Compound  Space group  Theory  Estimated energy of Ce³⁺'s lowest 4f-5d absorption [eV]
cubic YOF  F-43m, cubic  r²SCAN+U ΔSCF, scaled to measurement  3.47
SrLa2Y2Al2SiO12  I4_1/acd, tetragonal  r²SCAN+U ΔSCF, scaled to measurement  2.55